DFT results

We ran r2SCAN+U on SrFeTeO6 in P-31c and found that its enthalpy of formation is -1.83 eV per atom.

In experiments on MnP (B31, Pnma), the formation enthalpy is -113 kJ/mol (298 K). When MnP in Cmcm is calculated with r2SCAN meta-GGA, the enthalpy of formation is -0.03 eV per atom.

We ran r2SCAN+D3(BJ) on K2CdGeS4 in C2 and found that its enthalpy of formation is -1.08 eV per atom.

When LiCoSiO4 in C2 is calculated with r2SCAN+U, the enthalpy of formation is -2.18 eV per atom.

We ran SG4 on Ga3AlP2Sb2 in R3m and found that its enthalpy of formation is -0.14 eV per atom.

When Sr3AlO in Pm-3m is calculated with r2SCAN+rVV10, the enthalpy of formation is -1.31 eV per atom.

We ran r2SCAN meta-GGA on PdPt2Ag in P4/mmm and found that its enthalpy of formation is -0.01 eV per atom.

We ran AM05 on InGa2As3 in C222 (remark: doubtful: it includes the strain energy of another functional's geometry) and found that its enthalpy of formation is -0.27 eV per atom.

We ran r2SCAN meta-GGA on MnCu3 in Pmmn and found that its enthalpy of formation is -0.03 eV per atom.

When Ga4Ge3 in P63/m is calculated with r2SCAN meta-GGA, the enthalpy of formation is 0.20 eV per atom.

When LiRh3Cd4 in I4/mmm is calculated with r2SCAN meta-GGA, the enthalpy of formation is -0.23 eV per atom.

When YInTe2 in R-3m is calculated with r2SCAN+rVV10, the enthalpy of formation is -1.14 eV per atom.

We ran r2SCAN meta-GGA on ZrTiCl4F2 in I4/mmm and found that its enthalpy of formation is -2.51 eV per atom.

We ran r2SCAN meta-GGA on UPd2Al3 in P6/mmm and found that its enthalpy of formation is -0.72 eV per atom.

We ran r2SCAN meta-GGA on Ba5Ge3F in I4/mcm and found that its enthalpy of formation is -1.25 eV per atom.

We ran r2SCAN meta-GGA on La2MoN3 in Immm and found that its enthalpy of formation is -1.27 eV per atom.

When In4GeBi2Te in I-42m is calculated with LAK (remark: doubtful: it includes the strain energy of another functional's geometry), the enthalpy of formation is -0.20 eV per atom.

When TbNiIn2 in Cmcm is calculated with r2SCAN meta-GGA, the enthalpy of formation is -0.54 eV per atom.

We ran r2SCAN+D3(BJ) on C6H6N2O4Se in Cc and found that its enthalpy of formation is -0.12 eV per atom.

We ran DFT (PBEsol) on Nb3Fe3Ni3InGa2 in Imm2 and found that its enthalpy of formation is -0.20 eV per atom.

We ran r2SCAN+U+rVV10 on Cr2OCl4 in C2/m and found that its enthalpy of formation is -1.48 eV per atom.

When Tl2MgV3F12 in C2/m is calculated with r2SCAN+U, the enthalpy of formation is -3.02 eV per atom.

We ran r2SCAN meta-GGA on Y2TcRh5B2 in I4/mmm and found that its enthalpy of formation is -0.65 eV per atom.

When SiSeS in Ima2 is calculated with r2SCAN+rVV10, the enthalpy of formation is -0.61 eV per atom.